We ran r²SCAN on AcAlMoO6 [P312] and found that its absolute value of eQV_zz/h at the oxygen nucleus is 1.61 MHz and its maximum oxygen nuclear quadrupole resonance (NQR) frequency is 0.464 MHz.
We ran r²SCAN+rVV10 on ordered Cs0.5Rb0.5Se0.5S0.5 [P3m1] and found that its absolute value of eQV_zz/h at the sulfur nucleus is 46.0 MHz and its maximum sulfur nuclear quadrupole resonance (NQR) frequency is 23.0 MHz.
We ran r²SCAN+rVV10 on K4Ru2OCl10 [I4/mmm] and found that its absolute value of eQV_zz/h at the oxygen nucleus is 0.819 MHz and its maximum oxygen nuclear quadrupole resonance (NQR) frequency is 0.246 MHz.
When HfIn [C2/m] is calculated with r²SCAN, the absolute value of eQV_zz/h at the indium nucleus is 302 MHz and the maximum indium nuclear quadrupole resonance (NQR) frequency is 49.9 MHz.
When SrLaPd2Ge4 [Amm2] is calculated with r²SCAN, the absolute value of eQV_zz/h at the lanthanum nucleus is 22.6 MHz and the maximum lanthanum nuclear quadrupole resonance (NQR) frequency is 4.54 MHz.
We ran r²SCAN on LaMg3Pd2 [P6/mmm] and found that its absolute value of eQV_zz/h at the magnesium nucleus is 8.28 MHz, its maximum magnesium nuclear quadrupole resonance (NQR) frequency is 2.44 MHz, its Pd-site Vzz is 3.35 ×10²¹ V/m², its EFG asymmetry parameter η at the Pd site is 0.00, its absolute value of eQV_zz/h at the palladium nucleus is 53.5 MHz and its maximum palladium nuclear quadrupole resonance (NQR) frequency is 16.1 MHz.
When RuRh3Zn2 [P4/mmm] is calculated with r²SCAN, the absolute value of eQV_zz/h at the zinc nucleus is 3.01 MHz and the maximum zinc nuclear quadrupole resonance (NQR) frequency is 0.903 MHz.
When MoPt2GeSi2 [Pmc21] is calculated with r²SCAN, the absolute value of eQV_zz/h at the germanium nucleus is 42.7 MHz and the maximum germanium nuclear quadrupole resonance (NQR) frequency is 6.90 MHz.
When Cs2SrBrCl3 [Immm] is calculated with r²SCAN+rVV10, the absolute value of eQV_zz/h at the strontium nucleus is 17.2 MHz, the maximum strontium nuclear quadrupole resonance (NQR) frequency is 2.78 MHz, the Br-site Vzz is -2.44 ×10²¹ V/m², the EFG asymmetry parameter η at the Br site is 0.92, the absolute value of eQV_zz/h at the bromine nucleus is 18.2 MHz and the maximum bromine nuclear quadrupole resonance (NQR) frequency is 10.3 MHz.
When Ni2CrSe6 [C2/m] is calculated with r²SCAN+rVV10, the absolute value of eQV_zz/h at the chromium nucleus is 2.75 MHz and the maximum chromium nuclear quadrupole resonance (NQR) frequency is 1.45 MHz.
We ran r²SCAN+rVV10 on C22H24CdCl2N8O2S2 [P-1] and found that its absolute value of eQV_zz/h at the chlorine nucleus is 14.4 MHz and its maximum chlorine nuclear quadrupole resonance (NQR) frequency is 7.42 MHz.
We ran r²SCAN on Mg2SbN [R-3m] and found that its absolute value of eQV_zz/h at the antimony nucleus is 695 MHz, its maximum antimony nuclear quadrupole resonance (NQR) frequency is 208 MHz, its N-site Vzz is 2.14 ×10²¹ V/m², its EFG asymmetry parameter η at the N site is 0.00, its absolute value of eQV_zz/h at the nitrogen nucleus is 1.06 MHz and its maximum nitrogen nuclear quadrupole resonance (NQR) frequency is 0.791 MHz.